DFT results

r2SCAN meta-GGA predicts that interfacial phosphorus impurity on silicon lattice sites, NiSi(001) on Si(001) (0.56×10¹⁴ per cm²) (remark: an idealized interface; this method failed its lab check) has a change in n-type Schottky barrier height (doped − undoped) of -0.07 eV.